Simulation summary

CuRbS$_4$Y$_2$ (Cmcm, No. 63) / r2SCAN / second-order elastic constant C$_{44}$: 27.7 GPa / second-order elastic constant C$_{55}$: 33.0 GPa / second-order elastic constant C$_{66}$: 44.7 GPa
MoTa$_2$V$_3$ (R$\bar{3}$m, No. 166) / r2SCAN / second-order elastic constant C$_{11}$: 333 GPa / second-order elastic constant C$_{12}$: 160 GPa / second-order elastic constant C$_{13}$: 168 GPa / second-order elastic constant C$_{33}$: 354 GPa / second-order elastic constant C$_{44}$: 89.8 GPa / second-order elastic constant C$_{14}$: 5.2 GPa
BaInSn$_4$ (Immm, No. 71) / r2SCAN / second-order elastic constant C$_{44}$: 21.9 GPa / second-order elastic constant C$_{55}$: 21.7 GPa / second-order elastic constant C$_{66}$: 23.4 GPa
AgBa$_4$O (Cmcm, No. 63) / r2SCAN / second-order elastic constant C$_{44}$: 9.2 GPa / second-order elastic constant C$_{55}$: 7.7 GPa / second-order elastic constant C$_{66}$: 3.6 GPa